DFT results

## tetragonal Hf2NbFe (P4/mmm, #123)
DFT (r2SCAN) results
width of the hyperbolic frequency range: 0.00 eV
mean ε2 over 800–2500 nm (interband only, no Drude term): 45

## rhombohedral Tl2ScGaCl6 (R-3, #148)
r2SCAN+rVV10 results
EFG tensor eigenvalue Vzz for Ga: 1.45 ×10²¹ V/m²
Ga-site field-gradient asymmetry parameter: 0.00
modulus of the gallium nuclear quadrupole coupling e²Qq/h: 6.00 MHz
position of the highest-frequency peak in the gallium NQR spectrum: 3.00 MHz
EFG tensor eigenvalue Vzz for Cl: 4.81 ×10²¹ V/m²
Cl-site field-gradient asymmetry parameter: 0.09

## tetragonal calcium silicon nitride (I-42d, #122)
r2SCAN shifted to the HSE06 gap results
n⊥c (λ = 589 nm): 2.14
index of refraction along c at a wavelength of 589 nm: 2.12

## monoclinic LaV3O9 (P21/m, #11), O(i) defect, in the growth limit that most favours this defect
r2SCAN with HSE06 band edges results
remark: further charges may be stable
formation energy at the VBM for charge state +2: 0.08 eV
formation energy at the VBM for charge state +1: 1.26 eV
formation energy at the VBM for charge state 0: 2.21 eV
formation energy at the VBM for charge state -1: 5.18 eV
formation energy at the VBM for charge state -2: 8.10 eV

## B4AsP3 (P-43m)
RPA@r2SCAN results
E_form: -0.41 eV atom⁻¹

## tetragonal Ti4IrPt (P4/mmm, #123)
DFT (r2SCAN) results
calculated Eg: 0.00 eV

## tetragonal MgMnTe2 (I-42d, #122), (1 0 0) surface
DFT (r2SCAN) results
surface formation energy: 0.48 J m⁻²

## Ca7Al10 (R-3m)
DFT (r2SCAN) results
modulus of elasticity in shear: 30.2 GPa
Young's modulus: 74.2 GPa
lateral contraction ratio ν: 0.23
mass density: 2.20 g/cm3
bulk modulus B: 45.3 GPa
universal elastic anisotropy index: 0.42

## P21/c SrNb2O6(101) on I-42d CuInSe2(101)
r2SCAN+rVV10 with HSE06 band edges results
VBM of the film relative to the substrate: -3.68 eV
CBM of the film relative to the substrate: 0.0906 eV

## rhombohedral Co9Au6O20 (R-3m, #166)
r2SCAN+U results
highest magnetic moment on any atom: 2.58 μB
saturation magnetic polarisation Js: 0.47 T
absolute spin polarisation at the Fermi level: 99 %
FM stabilisation energy against the most favourable competing order: 209.9 meV per magnetic atom

## ZnCdTe2 (P-4m2), -3% uniaxial strain along [110]
DFT (r2SCAN) results
hole eff. mass (directional harmonic avg.): 0.223 m₀
ΔE vs. the undeformed cell: 3.001 meV atom⁻¹
σ (uniaxial, tension positive): -0.928 GPa

## α-gallium phosphate
r2SCAN shifted to the HSE06 gap results
photon energy hν at the 1 per micron onset of direct absorption: 7.60 eV
calculated blueshift of the absorption onset from the bandgap: 0.92 eV
photon energy hν at the 10 per micron onset of direct absorption: 8.09 eV
coefficient of direct absorption for 589 nm light: 0.00 per μm
ideal solar cell efficiency η (thickness L = 0.5 μm, direct absorption): 0.0 %

## tetragonal vanadium(V) oxyfluoride (P41, #76)
DFT (r2SCAN) results
Bader volume averaged over V sites: 6.6 Å³
Bader volume averaged over O sites: 14.7 Å³
Bader volume averaged over F sites: 13.4 Å³

## orthorhombic Pt2AuIn (Pmmm, #47)
DFT (r2SCAN) results
C_abs/V of a small sphere in water (400–700 nm): 18 μm²/μm³
C_abs/V of a small sphere in water (700–1350 nm): 5.3 μm²/μm³

## YbPdGe (Imm2)
DFT (r2SCAN) results
net magnetization: 0.01 Bohr magnetons per atom

## R-3m RbDyO2(0001) on P63/mmc WSe2(0001)
r2SCAN+rVV10 with HSE06 band edges results
remark: 4f levels left out
VBM of the film relative to the substrate: 0.533 eV
CBM of the film relative to the substrate: 4.15 eV